DFT results

compound; symmetry; functional; remark; result
AlB3P4; Imm2; GFN1-xTB (tight binding); doubtful: it relaxed to a cell whose proportions differ from the given one's by over 8%; unit cell volume (Z = 2) 307.0 Å³
Ti3GaO; Cmcm; r2SCAN+rVV10; -; "conventional cell volume 266.4 Å³; number of atoms in the cell 20"
Ag3 Na3 Sb2; R-3m; r2SCAN+rVV10; -; "volume of the conventional unit cell (hexagonal axes) 607.0 Å³; number of formula units Z 3"
Bi2 Hg1 Sn2; P-1; r²SCAN; -; "unit cell volume 147.3 Å³; number of atoms in the cell 5"
Au1 La2 Zn1; P4/mmm; PET-OMat-S (machine-learned potential); -; "unit cell volume 107.2 Å³; number of atoms in the cell 4"
As1 Cu6 N1; Fm-3m; PBEsol; -; unit cell volume (32 atoms) 565.7 Å³
C1 Hf3 N2; P-3m1; MACE-MPA-0 (machine-learned potential); -; "unit cell volume 142.4 Å³; number of atoms in the cell 12"
Co3 Cu1 Ni4; P2/m; EAM (force field); -; "volume of the unit cell 88.79 Å³; number of formula units Z 1"